{"formula": "Tl4AsI7", "sg": "C2/m", "xc": "r²SCAN+rVV10", "hull distance [meV per atom]": 72, "atomization energy per atom [eV/atom]": 2.37, "density [g/cc]": 6.08, "E_form (SOC) [eV/atom]": -0.422}
{"formula": "(SCl3)(ICl4)", "sg": "P21/c", "xc": "r²SCAN+rVV10", "hull distance [meV per atom]": 0.0, "atomization energy per atom [eV/atom]": 1.89, "density [g/cc]": 2.74, "E_form (SOC) [eV/atom]": -0.371}
{"formula": "Sn5W8O22", "sg": "P63/m", "xc": "r2SCAN", "hull distance [meV per atom]": 6, "atomization energy per atom [eV/atom]": 6.04, "density [g/cc]": 8.31, "E_form (SOC) [eV/atom]": -1.953}
{"formula": "sodium bismuth cadmium fluoride NaBiCd2F8", "sg": "I4/mmm", "xc": "r2SCAN", "hull distance [meV per atom]": 4, "atomization energy per atom [eV/atom]": 3.67, "density [g/cc]": 6.23, "E_form (SOC) [eV/atom]": -2.572}
{"formula": "Fr6BaCl8", "sg": "Fm-3m", "xc": "r²SCAN+rVV10", "hull distance [meV per atom]": 69, "density [g/cc]": 4.18, "E_form (SOC) [eV/atom]": -2.350}
{"formula": "potassium rhodium neptunium sulfide KRhNpS3", "sg": "Cmcm", "xc": "r2SCAN", "hull distance [meV per atom]": 122, "atomization energy per atom [eV/atom]": 4.64, "density [g/cc]": 5.53, "E_form (SOC) [eV/atom]": -1.382}
{"formula": "calcium nickel hydride Ca2NiH4", "sg": "C2/c", "xc": "r2SCAN", "hull distance [meV per atom]": 10, "atomization energy per atom [eV/atom]": 3.16, "density [g/cc]": 2.67}
{"formula": "β-Y2NCl3", "sg": "C2/m", "xc": "r2SCAN", "hull distance [meV per atom]": 0.0, "atomization energy per atom [eV/atom]": 5.28, "density [g/cc]": 3.59}
{"formula": "Cu3O5B", "sg": "P2_1/c", "xc": "r2SCAN", "hull distance [meV per atom]": 24, "atomization energy per atom [eV/atom]": 4.78, "density [g/cc]": 5.18}
{"formula": "NbP2O7", "sg": "P2_1", "xc": "r2SCAN", "hull distance [meV per atom]": 16, "atomization energy per atom [eV/atom]": 5.80, "density [g/cc]": 3.14}
{"formula": "C10H8N2O6V2Zn", "sg": "P-1", "xc": "r²SCAN+rVV10", "hull distance [meV per atom]": 163, "atomization energy per atom [eV/atom]": 5.35, "density [g/cc]": 2.29}
{"formula": "sodium indium tin chloride Na2InSn2Cl7", "sg": "Imm2", "xc": "r²SCAN+rVV10", "hull distance [meV per atom]": 78, "atomization energy per atom [eV/atom]": 3.19, "density [g/cc]": 3.02, "E_form (SOC) [eV/atom]": -1.427}
{"formula": "potassium sodium neptunium chloride K2NaNpCl6", "sg": "P2_1/c", "xc": "r²SCAN+U", "hull distance [meV per atom]": 29, "density [g/cc]": 3.10}
{"formula": "Y2Rb2TeS3", "sg": "P3m1", "xc": "r²SCAN+rVV10", "hull distance [meV per atom]": 30, "atomization energy per atom [eV/atom]": 4.78, "density [g/cc]": 4.08, "E_form (SOC) [eV/atom]": -2.019}
{"formula": "Rb3Dy2ErO6", "sg": "C2/m", "xc": "r2SCAN", "remark": "4f levels left out", "hull distance [meV per atom]": 2, "density [g/cc]": 6.92}
{"formula": "lithium cobalt oxide Li7Co5O12", "sg": "P-1", "xc": "r²SCAN+U", "hull distance [meV per atom]": 0.0, "density [g/cc]": 4.65}
{"formula": "cubic CrSr2SbO6", "xc": "r²SCAN+U", "hull distance [meV per atom]": 8, "density [g/cc]": 6.02, "E_form (SOC) [eV/atom]": -2.606}
{"formula": "MgBaAsF", "sg": "P4/nmm", "xc": "r2SCAN", "hull distance [meV per atom]": 0.0, "atomization energy per atom [eV/atom]": 4.20, "density [g/cc]": 4.57}
{"formula": "CaGe3Cl8", "sg": "Cm", "xc": "r²SCAN+rVV10", "hull distance [meV per atom]": 100, "atomization energy per atom [eV/atom]": 3.40, "density [g/cc]": 2.53}
{"formula": "Ti3VSb2P6O24", "sg": "R3", "xc": "r²SCAN+U", "hull distance [meV per atom]": 83, "density [g/cc]": 3.47, "E_form (SOC) [eV/atom]": -2.509}
{"formula": "Sr2Cu2CoAlO7", "sg": "Ima2", "xc": "r²SCAN+U", "remark": "One compound that might be among its lowest competing phases, Cu5Co19O32 (structure by analogy, space group R3m, with 56 atoms in its primitive cell), went uncalculated, so the energy above the hull may be too low", "hull distance [meV per atom]": 87}
{"formula": "Tutton salt Cs2Cu(SO4)2·6H2O", "xc": "r2SCAN", "hull distance [meV per atom]": 0.0, "atomization energy per atom [eV/atom]": 3.87, "density [g/cc]": 2.88}
{"formula": "Ta3SCl7", "sg": "Cm", "xc": "r²SCAN+rVV10", "hull distance [meV per atom]": 0.0, "atomization energy per atom [eV/atom]": 4.96, "density [g/cc]": 5.68, "E_form (SOC) [eV/atom]": -1.568}